Simulation summary

Q: What does r²SCAN give for TiIrSn intermetallic [#8]?
A: The E above hull is 0.0 meV per atom, the E_coh is 5.75 eV per atom, the crystal density is 10.58 g/cc and the spin-orbit-corrected formation energy per atom is -0.719 eV per atom.